Computed values

Compound; Symmetry; Case; Functional; Result
monoclinic HfZrSr₂O₆; No. 12; -; SevenNet-0 (machine-learned potential); lowest optical phonon at the zone centre (negative if imaginary) 73.44 cm⁻¹
orthorhombic BiCdSrK₂Sb; No. 24; at the lattice parameters of K₂CaCdBiSb; r2SCAN; lowest optical phonon at the zone centre (negative if imaginary) 45.49 cm⁻¹
rhombohedral AlGa₂InO₆; No. 148; -; PET-OMat-S+D3(BJ) (machine-learned potential); "lowest optical phonon at the zone centre (negative if imaginary) 109.8 cm⁻¹; mean lattice thermal conductivity at 300 K 6.559 W/(m K); lattice thermal conductivity across the c axis at 300 K 6.426 W/(m K); lattice thermal conductivity along the c axis at 300 K 6.825 W/(m K); mean lattice thermal conductivity at 300 K with a single isotope of each element 6.574 W/(m K)"
monoclinic ordered ZnS₀.₂₅Se₀.₇₅; No. 8; under biaxial strain of -0.5% in the (001) plane; PBEsol; "lowest optical phonon at the zone centre (negative if imaginary) 54.28 cm⁻¹; mean electronic relative permittivity 7.080; long-wavelength refractive index (mean over directions) 2.661"